crystal & space group & case & method & migration barrier in all three directions [eV] \\
\hline
tetragonal Co2HoSi2 & I4/mmm & Co hopping between interstitial positions, path: the easiest that leads in all three directions & r2SCAN on a learned potential's paths & 2.72 \\